Calculated properties

Pt3 Sn2 Zn5 (space group P6<sub>3</sub>mc) by r²SCAN => total magnetization per formula unit 0.00 μ_B
Fe2Se3O9 (space group P63/m) by mBJ (remark: not the ground state) => total magnetic moment 10.00 μB per formula unit
FeCoPt2 (space group I4/mmm) by HSE06 => magnetic moment 6.34 μB per formula unit
Ga3 N2 (space group Imm2) by r²SCAN => total magnetization per formula unit 0.00 μ_B
Co2 Ni2 Pt3 Ru1 (space group P4mm) by WC (remark: another spin order may be lower) => total magnetic moment 3.95 μB per formula unit
Cu2 In1 Mn1 (space group Fm-3m) by HSE06 => net magnetic moment 4.29 μB per formula unit
VPt2Se4Te2 (space group C2/m) by PBEsol (remark: another spin order may be lower) => magnetic moment per formula unit 1.59 μB
Cu1 La1 S3 Sn1 (space group Cmcm) by PBEsol => total spin moment 0.00 μB per formula unit
In3 Pt10 Sn3 (space group R3m) by r²SCAN => net magnetic moment 0.00 μB/formula unit
ScHf2N3 (space group P63/mmc) by r²SCAN => magnetic moment per formula unit 0.00 μB
Ga3 U1 (space group P4/mmm) by PBEsol+SOC (remark: not the ground state) => total magnetization per formula unit 0.00 μ_B
Np1 Te2 (space group P4/nmm) by r2SCAN+SOC => magnetic moment 3.85 μB/formula unit